Calculations on Hf6PdSe2 (P-62m) with r2SCAN yield an absorptive part of the interband relative permittivity at 3 eV of 15 and an absorptive part of the interband relative permittivity at 5 eV of 9.7. With r2SCAN, we obtain for Au2In8Pd3 (Cmmm) an absorptive part of the interband relative permittivity at 3 eV of 9.0 and an absorptive part of the interband relative permittivity at 5 eV of 4.1. Calculations on Mn (I4/mmm) with r2SCAN yield an absorptive part of the interband relative permittivity at 0.5 eV of 9.5, an absorptive part of the interband relative permittivity at 0.75 eV of 4.7, an absorptive part of the interband relative permittivity at 1 eV of 2.9, an absorptive part of the interband relative permittivity at 1.25 eV of 4.4, an absorptive part of the interband relative permittivity at 1.5 eV of 5.1 and an absorptive part of the interband relative permittivity at 2 eV of 8.1. Calculations on CaGa4Ir2Ni (R-3m) with r2SCAN yield an absorptive part of the interband relative permittivity at 3 eV of 9.9 and an absorptive part of the interband relative permittivity at 5 eV of 5.9. With r2SCAN, we obtain for ordered SrAu2In1.5Ga0.5 (P-4m2) an absorptive part of the interband relative permittivity at 0.5 eV of 103, an absorptive part of the interband relative permittivity at 0.75 eV of 45, an absorptive part of the interband relative permittivity at 1 eV of 34, an absorptive part of the interband relative permittivity at 1.25 eV of 28, an absorptive part of the interband relative permittivity at 1.5 eV of 28 and an absorptive part of the interband relative permittivity at 2 eV of 14. Calculations on BaLa5S6 (C2/m) with r2SCAN+rVV10 yield an absorptive part of the interband relative permittivity at 0.5 eV of 9.6, an absorptive part of the interband relative permittivity at 0.75 eV of 3.2, an absorptive part of the interband relative permittivity at 1 eV of 2.1, an absorptive part of the interband relative permittivity at 1.25 eV of 1.5, an absorptive part of the interband relative permittivity at 1.5 eV of 1.3 and an absorptive part of the interband relative permittivity at 2 eV of 1.6. With r2SCAN, we obtain for As2IrSc6 (P-62m) an absorptive part of the interband relative permittivity at 3 eV of 9.1 and an absorptive part of the interband relative permittivity at 5 eV of 8.3. With r2SCAN, we obtain for Al5Cu4La2 (Fmmm) an absorptive part of the interband relative permittivity at 3 eV of 14 and an absorptive part of the interband relative permittivity at 5 eV of 8.3. Calculations on N3OZr4 (Cmmm) with r2SCAN yield an absorptive part of the interband relative permittivity at 0.5 eV of 78, an absorptive part of the interband relative permittivity at 0.75 eV of 51, an absorptive part of the interband relative permittivity at 1 eV of 47, an absorptive part of the interband relative permittivity at 1.25 eV of 34, an absorptive part of the interband relative permittivity at 1.5 eV of 23 and an absorptive part of the interband relative permittivity at 2 eV of 9.6. Calculations on LaPd4As2 (P42/mnm) with r2SCAN yield an absorptive part of the interband relative permittivity at 3 eV of 10 and an absorptive part of the interband relative permittivity at 5 eV of 7.3. Calculations on AlCo2Ir2Mn2Si (P-4m2) with r2SCAN yield an absorptive part of the interband relative permittivity at 3 eV of 20 and an absorptive part of the interband relative permittivity at 5 eV of 11. With r2SCAN, we obtain for SrCa3Al8 (R3m) an absorptive part of the interband relative permittivity at 0.5 eV of 62, an absorptive part of the interband relative permittivity at 0.75 eV of 37, an absorptive part of the interband relative permittivity at 1 eV of 29, an absorptive part of the interband relative permittivity at 1.25 eV of 19, an absorptive part of the interband relative permittivity at 1.5 eV of 19 and an absorptive part of the interband relative permittivity at 2 eV of 14. Calculations on Ca3Ag5 (P-62m) with r2SCAN yield an absorptive part of the interband relative permittivity at 3 eV of 3.1 and an absorptive part of the interband relative permittivity at 5 eV of 3.7. Calculations on AlPd4Pt4 (I4/mmm) with r2SCAN yield an absorptive part of the interband relative permittivity at 3 eV of 11 and an absorptive part of the interband relative permittivity at 5 eV of 5.2. With r2SCAN, we obtain for GaSe5Y6 (C2/m) an absorptive part of the interband relative permittivity at 3 eV of 5.4 and an absorptive part of the interband relative permittivity at 5 eV of 6.3. Calculations on YCu4Au (F-43m) with r2SCAN yield an absorptive part of the interband relative permittivity at 3 eV of 12 and an absorptive part of the interband relative permittivity at 5 eV of 8.7. Calculations on InSe5Sn4 (Immm) with r2SCAN+rVV10 yield an absorptive part of the interband relative permittivity at 0.5 eV of 7.7, an absorptive part of the interband relative permittivity at 0.75 eV of 39, an absorptive part of the interband relative permittivity at 1 eV of 21, an absorptive part of the interband relative permittivity at 1.25 eV of 21, an absorptive part of the interband relative permittivity at 1.5 eV of 24 and an absorptive part of the interband relative permittivity at 2 eV of 30. With r2SCAN, we obtain for Ca2IrPd3Si4 (P-4m2) an absorptive part of the interband relative permittivity at 0.5 eV of 44, an absorptive part of the interband relative permittivity at 0.75 eV of 48, an absorptive part of the interband relative permittivity at 1 eV of 31, an absorptive part of the interband relative permittivity at 1.25 eV of 34, an absorptive part of the interband relative permittivity at 1.5 eV of 24 and an absorptive part of the interband relative permittivity at 2 eV of 14. Calculations on Cu2AgZn6 (C2/m) with r2SCAN yield an absorptive part of the interband relative permittivity at 3 eV of 15 and an absorptive part of the interband relative permittivity at 5 eV of 4.0. Calculations on NPdTi6 (P-1) with r2SCAN yield an absorptive part of the interband relative permittivity at 3 eV of 15 and an absorptive part of the interband relative permittivity at 5 eV of 7.7. With r2SCAN, we obtain for Au4Cu3Mg2 (C2/m) an absorptive part of the interband relative permittivity at 0.5 eV of 74, an absorptive part of the interband relative permittivity at 0.75 eV of 72, an absorptive part of the interband relative permittivity at 1 eV of 41, an absorptive part of the interband relative permittivity at 1.25 eV of 19, an absorptive part of the interband relative permittivity at 1.5 eV of 10 and an absorptive part of the interband relative permittivity at 2 eV of 5.4. Calculations on Te6Y5 (C2/m) with r2SCAN+rVV10 yield an absorptive part of the interband relative permittivity at 3 eV of 4.6 and an absorptive part of the interband relative permittivity at 5 eV of 8.4. With r2SCAN, we obtain for Ca3Mg9Rh2 (Immm) an absorptive part of the interband relative permittivity at 3 eV of 5.3 and an absorptive part of the interband relative permittivity at 5 eV of 3.1. Calculations on ordered AuIn0.5Ga1.5 (P-4m2) with r2SCAN yield an absorptive part of the interband relative permittivity at 3 eV of 10 and an absorptive part of the interband relative permittivity at 5 eV of 3.9.